formula; space group; method; calculated absolute offset from 1.7 eV of the G₀W₀ energy gap Eg including spin-orbit interaction [eV]
Cs₂InBiH₂; #44; derived from G₀W₀@r2SCAN (with r2SCAN's spin-orbit coupling added); 0.21
BaHgSe₂; #36; derived from G₀W₀@r2SCAN (with r2SCAN's spin-orbit coupling added); 0.08